trigonal yttrium orthoaluminate (P3m1) by DFT-PBE -> unit cell volume 63.14 Å³, number of formula units Z 1, volume per atom 12.63 Å³
monoclinic In₃S₄ (C2/m) by MACE-MPA-0 (machine-learned potential) -> unit cell volume (14 atoms) 338.4 Å³, volume per atom 24.17 Å³
orthorhombic OsPt₂ (Immm) by PET-OMat-S (machine-learned potential) -> unit cell volume (Z = 2) 90.61 Å³
orthorhombic TiMoAl₆ (Cmmm) by DFT-PBEsol -> unit cell volume (Z = 2) 242.0 Å³, volume per atom 15.12 Å³
KLiNb2O6 (R3) by MACE-MPA-0+D3(BJ) (machine-learned potential) -> unit cell volume (hexagonal axes) 379.9 Å³, number of formula units Z 3
monoclinic PbYTaO₆ (C2/c) by DFT (r2SCAN) -> unit cell volume 468.4 Å³, number of formula units Z 4, volume per atom 13.01 Å³
rhombohedral CoCu₆ (R3̄) by DFT (r2SCAN) -> unit cell volume (hexagonal axes, Z = 3) 241.2 Å³
tetragonal HfZrSi₂O₈ (I4̄m2) by MACE-MPA-0 (machine-learned potential) -> unit cell volume 268.2 Å³, number of formula units Z 2, volume per atom 11.18 Å³
tetragonal Mn₂Si (I4/mmm) by DFT (r2SCAN) -> unit cell volume 71.88 Å³, number of atoms in the cell 6, volume per atom 11.98 Å³
orthorhombic CuPdS₂ (Pmna) by DFT (r2SCAN) -> unit cell volume 146.8 Å³, number of atoms in the cell 8
Hf4AlC2Te (P-6m2) by DFT-PBEsol -> unit cell volume (8 atoms) 133.3 Å³
Ta9C5 (R-3m) by DFT-PBEsol -> unit cell volume (hexagonal axes, Z = 6) 1112 Å³